Computed values

compound, symmetry, system, theory, remark, result
α-gallium nitride, -, complex of a calcium-on-gallium substitution and interstitial fluorine, HSE, Ca_Ga–F_i(+1) can rearrange into a lower defect; Ca_Ga–F_i can rearrange into a lower defect; another spin is within 0.1 eV, net spin moment (charge +1) 1 μB
HfTi2Pd, P4mm, -, r²SCAN, "metallic, and in good metals electrons carry most of the heat", bulk over shear modulus 2.34; longitudinal sound speed 4.85 km/s; transverse sound speed 2.53 km/s; mean sound speed 2.83 km/s; Debye temperature 325 K; minimum lattice thermal conductivity 0.82 W/(m K)